Simulation summary

formula & symmetry & functional & remark & total spin moment [μB/formula unit] \\
\hline
In2HfMnSi2 & P-3m1 & DFT-PBE & another spin order may be lower & 3.01 \\
ilmenite-type TiSnO3 & R-3 & r2SCAN+U+rVV10 & - & 0.00 \\
Ta16CuGe4C8Se8 & P63/mmc & DFT (r2SCAN) & - & 0.00 \\
TiVO4 & Pmc21 & PBEsol+U & other calculations of this phase find no net moment & 1.00 \\
CaFeO2Br & P4/nmm & r2SCAN+rVV10 & - & 0.00 \\
MnRh2Sb & I4/mmm & optB86b-vdW+SOC & - & 4.14 \\
Rb2NiFeO4 & I-4 & r2SCAN+U & - & 2.0 \\
CaMn2B6 & Immm & DFT (r2SCAN) & - & 0.00 \\